Computed values

We ran r2SCAN+U on Ca5O6V in C2/m, monoclinic and found that its vibrational entropy (50 K) is 5 J/(mol K), its vibrational entropy (100 K) is 38 J/(mol K), its vibrational entropy (200 K) is 140 J/(mol K), its vibrational entropy (298 K) is 232 J/(mol K), its vibrational entropy (600 K) is 420 J/(mol K) and its vibrational entropy (1000 K) is 569 J/(mol K). When Ba3CuSr in P21/m, monoclinic is calculated with r²SCAN, the cohesive energy is 2.33 eV/atom, the states at Fermi level is 0.73 per eV per atom, the unenhanced Sommerfeld coefficient is 8.60 mJ/(mol K²) and the density is 3.72 g/cm³.